compound & symmetry & theory & calculated band gap [eV] \\
\hline
InSeH & Pm, #6 & r2SCAN+D3(BJ) & 1.90 \\
Rb$_3$Ca$_2$Cl$_7$ & I4/mmm, #139 & r2SCAN+rVV10 & 5.60 \\
MnPdTe$_4$ & P2/m, #10 & HSE06 hybrid DFT & 0.00 \\
Mg$_2$InPN$_4$ & Pmn2$_1$, #31 & GW (G0W0@r2SCAN) & 3.63 \\